Computed values

- tetragonal BaZrO$_{3}$ (I4/mcm, No. 140), $\mathrm{Cl_{O}}$ center, under growth conditions most conducive to the defect, on the 4a site at (0, 0, 0.25): r2SCAN with HSE06 band edges (remark: further charges may be stable) E$_{f}$(q = 0, E$_{F}$ = E$_{VBM}$) 3.29 eV
- antiperovskite Mg$_{3}$BiN, $\mathrm{V_{Mg}}$ center, defect formation energy minimized over growth conditions: r2SCAN with HSE06 band edges E$_{f}$(q = +2, E$_{F}$ = E$_{VBM}$) 3.12 eV, E$_{f}$(q = 0, E$_{F}$ = E$_{VBM}$) 2.56 eV, E$_{f}$(q = -1, E$_{F}$ = E$_{VBM}$) 2.57 eV, E$_{f}$(q = -2, E$_{F}$ = E$_{VBM}$) 2.60 eV
- cubic Mg$_{6}$TiO$_{8}$ (Fm$\bar{3}$m, No. 225), $\mathrm{O_{i}}$ center, defect formation energy minimized over growth conditions: r2SCAN with HSE06 band edges E$_{f}$(q = +1, E$_{F}$ = E$_{VBM}$) 2.11 eV, E$_{f}$(q = 0, E$_{F}$ = E$_{VBM}$) 3.51 eV, E$_{f}$(q = -1, E$_{F}$ = E$_{VBM}$) 7.71 eV, E$_{f}$(q = -2, E$_{F}$ = E$_{VBM}$) 12.52 eV
- orthorhombic LaAlO$_{3}$ (Cmcm, No. 63), $\mathrm{Al_{La}}$ center, crystallographic site 8e at (0.33, 0, 0), synthesis conditions most favoring the defect: r2SCAN with HSE06 band edges E$_{f}$(q = +3, E$_{F}$ = E$_{VBM}$) 1.93 eV, E$_{f}$(q = +2, E$_{F}$ = E$_{VBM}$) 2.38 eV, E$_{f}$(q = +1, E$_{F}$ = E$_{VBM}$) 1.65 eV, E$_{f}$(q = 0, E$_{F}$ = E$_{VBM}$) 2.94 eV, E$_{f}$(q = -1, E$_{F}$ = E$_{VBM}$) 8.03 eV, E$_{f}$(q = -2, E$_{F}$ = E$_{VBM}$) 14.01 eV